First-principles data

[r2SCAN+rVV10] BaYAgTe2Se (space group Cmcm), at T = 300 K: lattice thermal conductivity = 1.8 W/(m K), isotopically pure lattice thermal conductivity = 1.8 W/(m K), lattice thermal conductivity in 100 nm grains = 1.3 W/(m K), lattice thermal diffusivity = 1.3 mm²/s, isochoric heat capacity = 1.35 MJ/(m³ K), heat capacity weighted anharmonic linewidth percent of frequency = 2.1
[r2SCAN+rVV10] CsTlY2S4 (space group P-6m2), at T = 300 K: lattice thermal conductivity (a) = 3.4 W/(m K), lattice thermal conductivity (b) = 3.4 W/(m K), lattice thermal conductivity (c) = 1.3 W/(m K)
[r2SCAN+U] BaMn(SeO4)2 (space group R-3), at T = 300 K: lattice thermal conductivity = 1.9 W/(m K), isotopically pure lattice thermal conductivity = 1.9 W/(m K), lattice thermal conductivity in 100 nm grains = 1.6 W/(m K), lattice thermal diffusivity = 0.85 mm²/s, isochoric heat capacity = 2.19 MJ/(m³ K), heat capacity weighted anharmonic linewidth percent of frequency = 3.3
[r2SCAN+rVV10] SrCa5Te6 (space group C2/m), at T = 600 K: lattice thermal conductivity = 3.3 W/(m K), isotopically pure lattice thermal conductivity = 3.3 W/(m K), lattice thermal conductivity in 100 nm grains = 2.3 W/(m K), lattice thermal diffusivity = 2.6 mm²/s, isochoric heat capacity = 1.25 MJ/(m³ K), heat capacity weighted anharmonic linewidth percent of frequency = 3.3
[DFT (r2SCAN)] YIn3S6 (space group P21/m), at 300 K: lattice thermal conductivity = 1.6 W/(m K), isotopically pure lattice thermal conductivity = 1.6 W/(m K), lattice thermal conductivity in 100 nm grains = 1.2 W/(m K), lattice thermal diffusivity = 0.91 mm²/s, isochoric heat capacity = 1.76 MJ/(m³ K), heat capacity weighted anharmonic linewidth percent of frequency = 3.6
[DFT (r2SCAN)] CaCu3Ga2Sb2O12 (space group Pn-3), at T = 300 K: lattice thermal conductivity = 8.7 W/(m K), isotopically pure lattice thermal conductivity = 8.8 W/(m K), lattice thermal conductivity in 100 nm grains = 5.5 W/(m K), lattice thermal diffusivity = 2.9 mm²/s, isochoric heat capacity = 3.04 MJ/(m³ K), heat capacity weighted anharmonic linewidth percent of frequency = 1.5
[r2SCAN+U] BaMn3(P2O7)2 (space group P2_1/c), at T = 600 K: lattice thermal conductivity (a) = 1.5 W/(m K), lattice thermal conductivity (b) = 1.2 W/(m K), lattice thermal conductivity (c) = 1.5 W/(m K)
[r2SCAN+rVV10] HgCd7Te8 (space group F-43m), at 300 K: lattice thermal conductivity = 1.8 W/(m K), isotopically pure lattice thermal conductivity = 1.8 W/(m K), lattice thermal conductivity in 100 nm grains = 1.2 W/(m K), lattice thermal diffusivity = 1.5 mm²/s, isochoric heat capacity = 1.17 MJ/(m³ K), heat capacity weighted anharmonic linewidth percent of frequency = 3.4
[r2SCAN+U] olivine MgCoSiO4, at T = 300 K: lattice thermal conductivity (a) = 4.6 W/(m K), lattice thermal conductivity (b) = 7.8 W/(m K), lattice thermal conductivity (c) = 8.3 W/(m K)
[DFT (r2SCAN)] InAlTeO6 (space group P-31c), at 600 K: lattice thermal conductivity (a) = 7.3 W/(m K), lattice thermal conductivity (b) = 7.3 W/(m K), lattice thermal conductivity (c) = 6.7 W/(m K)
[DFT (r2SCAN)] La2YScO6 (space group P2_1/c), at T = 600 K: lattice thermal conductivity = 1.5 W/(m K), isotopically pure lattice thermal conductivity = 1.5 W/(m K), lattice thermal conductivity in 100 nm grains = 1.4 W/(m K), lattice thermal diffusivity = 0.56 mm²/s, isochoric heat capacity = 2.75 MJ/(m³ K), heat capacity weighted anharmonic linewidth percent of frequency = 8.0
[DFT (r2SCAN)] GdRuO4 (space group P-1), at T = 600 K: lattice thermal conductivity = 2.1 W/(m K), isotopically pure lattice thermal conductivity = 2.1 W/(m K), lattice thermal conductivity in 100 nm grains = 1.9 W/(m K), lattice thermal diffusivity = 0.68 mm²/s, isochoric heat capacity = 3.15 MJ/(m³ K), heat capacity weighted anharmonic linewidth percent of frequency = 4.9